First-principles data

Formula; Space group; Theory; Result
Au1 In1 Ni2; Fm-3m; r2SCAN; "E_above_hull 64 meV atom⁻¹; cohesive energy per atom 3.86 eV/atom; DOS at EF 0.55 per eV per atom; γ_bare 5.20 mJ/(mol K²); crystal density 12.42 g/cm^3; SOC-corrected formation energy -0.090 eV/atom"
Co2NiP; I-4; r2SCAN; "E_above_hull 76 meV atom⁻¹; cohesive energy per atom 4.68 eV/atom; DOS at EF 0.46 per eV per atom; γ_bare 4.32 mJ/(mol K²); crystal density 8.08 g/cm^3"
Al2 Ga6 Sc1; P2_1/c; r2SCAN; "E_above_hull 100 meV atom⁻¹; cohesive energy per atom 3.27 eV/atom; DOS at EF 0.31 per eV per atom; γ_bare 6.66 mJ/(mol K²); crystal density 5.37 g/cm^3"
B2 Nb1 Ni4; Cmmm; r2SCAN; "E_above_hull 59 meV atom⁻¹; cohesive energy per atom 5.73 eV/atom; DOS at EF 0.73 per eV per atom; γ_bare 12.11 mJ/(mol K²); crystal density 8.41 g/cm^3"